First-principles data

HfZr3Ni2Ge2Si2 (space group Cm), -1.5% biaxial strain in the (010) plane
functional: r2SCAN
longest Hf–X distance (X = first-shell neighbor): 2.967 Å
ε_⊥ (normal to the (010) plane): 1.402 %